Simulation summary

* actinium oxide (Ac2O3) (#164): r²SCAN energy above hull 0.0 meV/atom, cohesive energy 6.71 eV/atom, density 9.09 g/cm³, formation energy with spin-orbit coupling -3.596 eV/atom; vs experiment: density 9.19 g/cm³ (hexagonal, 293 K)
* cesium sulfide (Cs2S3) (#36): r2SCAN+rVV10 energy above hull 0.0 meV/atom, cohesive energy 3.18 eV/atom, density 3.60 g/cm³; vs experiment: density 3.47 g/cm³
* lithium lead manganese bromide (Li2PbMnBr6) (#146): r2SCAN+U+rVV10 energy above hull 38 meV/atom, density 4.71 g/cm³, formation energy with spin-orbit coupling -1.320 eV/atom
* rubidium potassium plutonium oxide (Rb2KPu3O12) (#166): r2SCAN+U energy above hull 54 meV/atom, density 5.98 g/cm³